| Formula | Space group | Functional | Result |
|---|---|---|---|
| VMnZn3N4 | No. 1 | r²SCAN | cell volume V 830.2 Å³; number of formula units Z 8 |
| La5P3Te | C2/m | HSE06 | unit-cell volume (Z = 4) 1090 Å³; volume per atom 30.29 Å³ |
| Ga2BaSi2O8 | No. 15 | PBEsol | conventional cell volume 1532 Å³; number of atoms in the cell 104 |
| calcium fluosilicate (CaSiF6) | No. 225 | r²SCAN | conventional cell volume 487.0 Å³; number of formula units Z 4 |
| Ti3Zr3Ge2As | No. 189 | PBEsol | unit-cell volume 157.3 Å³; number of formula units Z 1; volume per atom 17.47 Å³ |
| cesium tetrafluoroaurate(III) (CsAuF4) | No. 123 | r²SCAN | unit cell volume 117.9 Å³; number of formula units Z 1 |
| AlBa2NaP3 | No. 12 | r2SCAN+rVV10 | cell volume V 1481 Å³; number of atoms in the cell 56; volume per atom 26.45 Å³ |
| CdZnGe2O6 | C2/c | BLYP | unit cell volume 568.7 Å³; number of formula units Z 4 |
| NiIr3Si2 | No. 72 | r²SCAN | cell volume 342.9 Å³; number of atoms in the cell 24; volume per atom 14.29 Å³ |
| Al2InP3 | No. 146 | GFN1-xTB (tight binding) | cell volume V (hexagonal axes, Z = 6) 829.9 Å³ |
| Nb2Ge | I4/mcm | r²SCAN | cell volume V 204.4 Å³; number of atoms in the cell 12 |
| NbTiH4 | No. 123 | PBEsol | cell volume (6 atoms) 43.98 Å³ |
| C12H18Cd2Cl4N6S2 | No. 2 | PET-OMAD-S+D3(BJ) (machine-learned potential) | cell volume V 501.1 Å³; number of formula units Z 1 |
| MoNb2Ti2C5 | No. 166 | LDA | unit-cell volume (hexagonal axes) 308.6 Å³; number of atoms in the cell 30 |
| BiNiO5As | No. 2 | r2SCAN+U+rVV10 | unit cell volume (Z = 2) 205.0 Å³ |
| HgSb2 | No. 98 | r²SCAN | volume of the unit cell (Z = 4) 391.2 Å³ |
| monoclinic hafnium(IV) oxide | - | PBE | conventional cell volume (Z = 4) 141.6 Å³ |
| AgI | Fm-3m | LDA | unit cell volume 204.8 Å³; number of atoms in the cell 8 |
| Ag2In2GeSe6 | Cc | r2SCAN+rVV10 | unit cell volume (Z = 4) 1147 Å³ |
| BaAl5Si2 | P4/mmm | PBEsol | cell volume (Z = 1) 163.8 Å³ |
| FeIrYB2 | No. 119 | r²SCAN | unit cell volume 133.2 Å³; number of formula units Z 2 |
| Ti2Zr3HfN6 | No. 164 | PBEsol | unit cell volume (12 atoms) 130.9 Å³; volume per atom 10.91 Å³ |
| Ra2AuSb | Fm-3m | r²SCAN | cell volume V (16 atoms) 610.2 Å³; volume per atom 38.14 Å³ |
| Sr2ScAgTe4 | P2/m | PBEsol | volume of the conventional unit cell (Z = 1) 243.2 Å³ |
| SnGe | No. 8 | HSE03 | volume of the unit cell 464.4 Å³; number of formula units Z 8 |
| Co3NiSiSn | No. 156 | PBEsol | unit cell volume (Z = 1) 71.22 Å³; volume per atom 11.87 Å³ |
| GaMgSe2I | No. 10 | PBE | volume of the unit cell (Z = 1) 144.6 Å³ |
| Heusler GaCo2Ti | - | PBEsol | cell volume (Z = 4) 189.9 Å³ |
| PtO5Se | No. 14 | r2SCAN+rVV10 | volume of the conventional unit cell (Z = 4) 352.0 Å³ |
| CsKH2F4 | I422 | SevenNet-0 (machine-learned potential) | cell volume 273.2 Å³; number of formula units Z 2; volume per atom 17.08 Å³ |
| GaInSc2O6 | No. 164 | PBE | cell volume V 125.4 Å³; number of formula units Z 1; volume per atom 12.54 Å³ |
| tin(IV) oxide (SnO2) | No. 122 | PBEsol | volume of the conventional unit cell 262.9 Å³; number of atoms in the cell 12 |